amorphous Al82Y18 oxide
functional: r2SCAN+rVV10
remark: a learned potential made the glass
vibrational entropy at 300 K: 1.76 k_B per atom
zero-point energy: 85.8 meV/atom

amorphous Ge21Te79
functional: r2SCAN+rVV10
remark: a learned potential made the glass
vibrational entropy at 300 K: 5.88 k_B per atom
zero-point energy: 19.0 meV/atom